formula	space group	case	theory	result
InAlPAs	Pmm2, orthorhombic	-1.5% (001) biaxial strain	DFT-PBEsol	Poisson's ratio (Hill) 0.298; aggregate compressional wave velocity V_P 5.277 km/s; S-wave velocity of the polycrystalline material 2.832 km/s; Θ_D (elastic) 328.0 K
ordered Ga0.5Al0.5N	R-3m, rhombohedral	-	DFT-PBEsol	computed min. direct gap 2.750 eV